r2SCAN run on Cr10O15Sr (space group Cmce) finished: Curie Weiss temperature = -221 K
r2SCAN+rVV10 run on Cl8CsHg2In (space group P-1) finished: nearest neighbours (Hg–Cl) = 2.36 Å, nearest neighbours (In–Cl) = 2.44 Å, nearest neighbours (Cs–Cl) = 3.41 Å
r2SCAN run on Sc2SeSn (space group R-3m) (remark: doubtful: it relaxed to a cell whose proportions differ from the given one's by over 8%) finished: density of states within about 0.2 eV of the Fermi level = 0.362 states/eV per atom, mean Fermi velocity = 4.373 10⁵ m/s
r2SCAN+U run on O9Sr3V2Zr (space group C2) finished: quadrupole coupling size (V) = 3.77 MHz, highest NQR line (V) = 0.724 MHz
r2SCAN run on As2CuLa (space group I4/mmm) finished: reflectance (450 nm) = 43 %, reflectance (550 nm) = 41 %, reflectance (633 nm) = 43 %, reflectance (650 nm) = 43 %
vdW-DF-C09 run on La2Sr (space group P-3m1) finished: bulk modulus = 23 GPa
r2SCAN run on BeCa2O7Si2 (space group P-42_1m) (remark: signs depend on the cell's orientation) finished: Pockels coefficient (r41) = 0.06 pm/V, Pockels coefficient (r63) = 0.01 pm/V
r2SCAN run on AsCaP (space group C2) finished: largest Pockels coefficient = 1.42 pm/V, largest n3r = 62.2 pm/V, largest n3r over the permittivity along the field = 3.44 pm/V
r2SCAN-L run on ordered Ga0.25Al0.75N (space group P-43m) finished: volume = 11 Å³ per atom
r2SCAN run on AgPd2Zr6 (space group I4/mmm) finished: energy of formation = -0.4 eV per atom
r2SCAN run on Ir6MnZn (space group P4/mmm) finished: volume = 14 Å³ per atom
PBEsol run on BaO3Zr (space group I4/mcm) finished: lowest optical phonon at the zone centre (negative if imaginary) = 24.64 cm⁻¹, mean electronic relative permittivity = 4.942, long-wavelength refractive index (mean over directions) = 2.223, birefringence (extraordinary less ordinary index) = 0.011 [measured: BaO3Zr (Pm-3m): electronic permittivity 4]